We ran r²SCAN on CdMg₇O₈ in R-3m, rhombohedral and found that its conventional cell volume (hexagonal axes) is 466.4 Å³ and its number of formula units Z is 3. When AlCuO₂ in P3m1, trigonal is calculated with MACE-MPA-0 (machine-learned potential), the conventional cell volume (Z = 1) is 46.74 Å³.